DFT results

Mg$_3$Hg$_2$Se$_5$ (space group I$\bar{4}$m2) / r2SCAN and r2SCAN+rVV10 (remark: signs depend on the cell's orientation) / ionic contribution to the clamped EO tensor element r$_{51}$ 3.01 pm/V / ionic contribution to the clamped EO tensor element r$_{13}$ 1.61 pm/V
Sr$_5$(BO$_3$)$_3$Cl (space group C222$_1$) / r2SCAN meta-GGA (remark: signs depend on the cell's orientation) / ionic contribution to the clamped EO tensor element r$_{41}$ 0.01 pm/V / ionic contribution to the clamped EO tensor element r$_{52}$ -0.10 pm/V / ionic contribution to the clamped EO tensor element r$_{63}$ -0.17 pm/V